Calculations on C9H10HoNO9 (#2) with r2SCAN+rVV10 yield a volume of the unit cell of 583.2 Å³ and a number of formula units Z of 2.
With r2SCAN meta-GGA, we obtain for Cu2MgSiSe4 (#31) a volume of the unit cell (16 atoms) of 350.6 Å³.
Calculations on the cesium magnesium vanadium oxide CsMgVO4 (#62) with r2SCAN meta-GGA yield a volume of the unit cell of 532.8 Å³, a number of atoms in the cell of 28 and a volume per atom of 19.03 Å³.
Calculations on the barium tin sulfide Ba8Sn4S15 (#29) with BLYP (remark: it relaxed far from the starting structure) yield a volume of the unit cell (216 atoms) of 6972 Å³.
Calculations on GaInPAs (#25) with SCAN yield a volume of the unit cell (4 atoms) of 96.40 Å³ and a volume per atom of 24.10 Å³.
With optB88-vdW, we obtain for Ti3Ir2CoAl3 intermetallic (#189) a volume of the unit cell of 133.1 Å³ and a number of formula units Z of 1.
Calculations on In2GaAl3N6 (Cm) with PET-OMat-S (machine-learned potential) yield a volume of the unit cell of 298.7 Å³ and a number of atoms in the cell of 24.
Calculations on In2O3 (C2/m) with PET-OMat-S (machine-learned potential) yield a volume of the unit cell (20 atoms) of 275.8 Å³.
Calculations on the vanadium tungsten molybdenum silicide VWMo2Si8 (#47) with DFT (PBEsol) yield a volume of the unit cell (Z = 1) of 157.3 Å³.
With PET-MAD-S 1.6+D3(BJ) (machine-learned potential), we obtain for CuAu-ordered In0.5Ga0.5Sb a volume of the unit cell of 125.5 Å³ and a number of atoms in the cell of 4.
Calculations on the francium sodium scandium fluoride Fr2NaScF6 (#225) with r2SCAN meta-GGA yield a volume of the unit cell (40 atoms) of 719.6 Å³.
Calculations on the strontium lanthanum copper selenide SrLaCuSe3 (#62) with r2SCAN meta-GGA yield a volume of the unit cell (Z = 4) of 639.4 Å³.
Calculations on LiLuSn intermetallic (#186) with r2SCAN meta-GGA yield a volume of the unit cell (Z = 8) of 523.4 Å³ and a volume per atom of 21.81 Å³.
Calculations on Al3NAsSb (#156) with r2SCAN meta-GGA yield a volume of the unit cell of 121.6 Å³ and a number of formula units Z of 1.
Calculations on Pd6Ge2Si (P-62m) with PET-MAD-S 1.6 (machine-learned potential) yield a volume of the unit cell (Z = 1) of 132.2 Å³.
Calculations on the tungsten boride WB4 (#71) with WC yield a volume of the unit cell of 85.36 Å³, a number of formula units Z of 2 and a volume per atom of 8.536 Å³.
Calculations on MgCd3SeTe3 (#160) with r2SCAN meta-GGA yield a volume of the unit cell (hexagonal axes) of 792.1 Å³ and a number of formula units Z of 3.
With PET-MAD-S 1.6 (machine-learned potential), we obtain for Y3Li2Ag intermetallic (#123) a volume of the unit cell of 149.2 Å³ and a number of atoms in the cell of 6.
With r2SCAN+rVV10, we obtain for GaSbS (Cmc21) a volume of the unit cell of 304.8 Å³ and a number of formula units Z of 4.
With SG4, we obtain for Cu2GaAlO4 (Pmma) a volume of the unit cell of 166.8 Å³, a number of formula units Z of 2 and a volume per atom of 10.42 Å³.
With rev-vdW-DF2, we obtain for the tin scandium selenide Sn2Sc2Se5 (#164) a volume of the unit cell of 231.1 Å³ and a number of atoms in the cell of 9.
With r2SCAN meta-GGA, we obtain for MgAl4GeN6 (#4) a volume of the unit cell (24 atoms) of 259.4 Å³.
With HSE06 hybrid DFT, we obtain for the strontium scandium oxide Sr2ScO4 (#139) a volume of the unit cell of 210.5 Å³ and a number of atoms in the cell of 14.
Calculations on Ti6CuRhPt4 intermetallic (#139) with r2SCAN+SOC yield a volume of the unit cell of 358.4 Å³ and a number of atoms in the cell of 24.